Computed values

Calculations on monoclinic YAlSe3 in Pm with r2SCAN yield a κ_lat along the a axis at 300 K from the phonon Boltzmann equation in r2SCAN of 0.80 W/m-K, a phonon thermal conductivity along b at 300 K from r²SCAN Boltzmann transport calculations of 3.02 W/m-K, a c-axis κ_lat at 300 K from first-principles Boltzmann transport (r²SCAN) of 0.96 W/m-K, a mean free path above which phonons carry half of the heat at 300 K (Boltzmann transport, r²SCAN) of 9.7 nm, an average LTC at 300 K excluding isotope scattering, from r2SCAN Boltzmann transport calculations of 1.66 W/m-K and a τ_4ph⁻¹/τ_tot⁻¹ for heat-carrying modes (r2SCAN-BTE, T = 300 K) of 20.0 %.
With r2SCAN, we obtain for La3Al5O12 garnet a κ_lat along the a axis at 300 K from the phonon Boltzmann equation in r2SCAN of 7.77 W/m-K, a phonon thermal conductivity along b at 300 K from r²SCAN Boltzmann transport calculations of 7.77 W/m-K, a c-axis κ_lat at 300 K from first-principles Boltzmann transport (r²SCAN) of 7.77 W/m-K, a mean free path above which phonons carry half of the heat at 300 K (Boltzmann transport, r²SCAN) of 183.0 nm, an average LTC at 300 K excluding isotope scattering, from r2SCAN Boltzmann transport calculations of 8.05 W/m-K and a τ_4ph⁻¹/τ_tot⁻¹ for heat-carrying modes (r2SCAN-BTE, T = 300 K) of 2.5 %.
With r2SCAN+rVV10, we obtain for SnGeS2 in P21/m a κ_lat along the a axis at 300 K from the phonon Boltzmann equation in r2SCAN of 1.18 W/m-K, a phonon thermal conductivity along b at 300 K from r²SCAN Boltzmann transport calculations of 4.64 W/m-K, a c-axis κ_lat at 300 K from first-principles Boltzmann transport (r²SCAN) of 1.33 W/m-K, a mean free path above which phonons carry half of the heat at 300 K (Boltzmann transport, r²SCAN) of 13.6 nm, an average LTC at 300 K excluding isotope scattering, from r2SCAN Boltzmann transport calculations of 2.43 W/m-K and a τ_4ph⁻¹/τ_tot⁻¹ for heat-carrying modes (r2SCAN-BTE, T = 300 K) of 8.5 %.
With r2SCAN, we obtain for orthorhombic NaScHfO4 in Pmc2_1 a κ_lat along the a axis at 300 K from the phonon Boltzmann equation in r2SCAN of 9.92 W/m-K, a phonon thermal conductivity along b at 300 K from r²SCAN Boltzmann transport calculations of 3.04 W/m-K, a c-axis κ_lat at 300 K from first-principles Boltzmann transport (r²SCAN) of 2.86 W/m-K, a mean free path above which phonons carry half of the heat at 300 K (Boltzmann transport, r²SCAN) of 19.0 nm, an average LTC at 300 K excluding isotope scattering, from r2SCAN Boltzmann transport calculations of 5.29 W/m-K and a τ_4ph⁻¹/τ_tot⁻¹ for heat-carrying modes (r2SCAN-BTE, T = 300 K) of 10.5 %.
With r2SCAN+D4, we obtain for MoO3-II in P2_1/m a κ_lat along the a axis at 300 K from the phonon Boltzmann equation in r2SCAN of 9.42 W/m-K, a phonon thermal conductivity along b at 300 K from r²SCAN Boltzmann transport calculations of 12.74 W/m-K, a c-axis κ_lat at 300 K from first-principles Boltzmann transport (r²SCAN) of 2.59 W/m-K, a τ_4ph⁻¹/τ_tot⁻¹ for heat-carrying modes (r2SCAN-BTE, T = 300 K) of 10.9 %, a mean free path above which phonons carry half of the heat at 300 K (Boltzmann transport, r²SCAN) of 15.4 nm and an average LTC at 300 K excluding isotope scattering, from r2SCAN Boltzmann transport calculations of 8.22 W/m-K.
With r2SCAN, we obtain for orthorhombic BaLaGa3O7 in Cmm2 a κ_lat along the a axis at 300 K from the phonon Boltzmann equation in r2SCAN of 1.97 W/m-K, a phonon thermal conductivity along b at 300 K from r²SCAN Boltzmann transport calculations of 1.68 W/m-K, a c-axis κ_lat at 300 K from first-principles Boltzmann transport (r²SCAN) of 1.82 W/m-K, a mean free path above which phonons carry half of the heat at 300 K (Boltzmann transport, r²SCAN) of 17.6 nm, an average LTC at 300 K excluding isotope scattering, from r2SCAN Boltzmann transport calculations of 1.83 W/m-K and a τ_4ph⁻¹/τ_tot⁻¹ for heat-carrying modes (r2SCAN-BTE, T = 300 K) of 17.9 %.
Calculations on ZnAuGaS3 in P1 with r2SCAN+rVV10 yield a κ_lat along the a axis at 300 K from the phonon Boltzmann equation in r2SCAN of 1.17 W/m-K, a phonon thermal conductivity along b at 300 K from r²SCAN Boltzmann transport calculations of 1.49 W/m-K, a c-axis κ_lat at 300 K from first-principles Boltzmann transport (r²SCAN) of 1.09 W/m-K, a mean free path above which phonons carry half of the heat at 300 K (Boltzmann transport, r²SCAN) of 6.6 nm, an average LTC at 300 K excluding isotope scattering, from r2SCAN Boltzmann transport calculations of 1.16 W/m-K and a τ_4ph⁻¹/τ_tot⁻¹ for heat-carrying modes (r2SCAN-BTE, T = 300 K) of 18.2 %.
Calculations on Li3LaBi2 in P-3m1 with r2SCAN+rVV10 yield a κ_lat along the a axis at 300 K from the phonon Boltzmann equation in r2SCAN of 4.61 W/m-K, a phonon thermal conductivity along b at 300 K from r²SCAN Boltzmann transport calculations of 4.61 W/m-K, a c-axis κ_lat at 300 K from first-principles Boltzmann transport (r²SCAN) of 3.52 W/m-K, a mean free path above which phonons carry half of the heat at 300 K (Boltzmann transport, r²SCAN) of 45.7 nm, an average LTC at 300 K excluding isotope scattering, from r2SCAN Boltzmann transport calculations of 4.27 W/m-K and a τ_4ph⁻¹/τ_tot⁻¹ for heat-carrying modes (r2SCAN-BTE, T = 300 K) of 26.4 %.
Calculations on tetragonal Y4Te7 in P-42m with r2SCAN+rVV10 (remark: without scattering by electrons; metallic, and in good metals electrons carry most of the heat; the lattice part leaves out scattering by electrons, so may be too high) yield a κ_lat along the a axis at 300 K from the phonon Boltzmann equation in r2SCAN of 3.21 W/m-K, a phonon thermal conductivity along b at 300 K from r²SCAN Boltzmann transport calculations of 3.21 W/m-K, a c-axis κ_lat at 300 K from first-principles Boltzmann transport (r²SCAN) of 2.57 W/m-K, an average LTC at 300 K excluding isotope scattering, from r2SCAN Boltzmann transport calculations of 3.05 W/m-K and a lattice contribution to the thermal conductivity at 300 K, maximized over direction (Boltzmann equation, r2SCAN functional) of 3.21 W/m-K.
Calculations on half-Heusler TiNiSn in F-43m with r2SCAN yield a κ_lat along the a axis at 300 K from the phonon Boltzmann equation in r2SCAN of 17.69 W/m-K, a phonon thermal conductivity along b at 300 K from r²SCAN Boltzmann transport calculations of 17.69 W/m-K, a c-axis κ_lat at 300 K from first-principles Boltzmann transport (r²SCAN) of 17.69 W/m-K, a mean free path above which phonons carry half of the heat at 300 K (Boltzmann transport, r²SCAN) of 103.0 nm, an average LTC at 300 K excluding isotope scattering, from r2SCAN Boltzmann transport calculations of 18.70 W/m-K and a τ_4ph⁻¹/τ_tot⁻¹ for heat-carrying modes (r2SCAN-BTE, T = 300 K) of 3.0 %. When it is measured, the thermal conductivity is 8 W/(m K) (half-Heusler, 298 K, total, approximate, steady state) and the thermal conductivity is 8 W/(m K) (half-Heusler, polycrystal, 298 K, approximate, total, arc melted and annealed, steady state).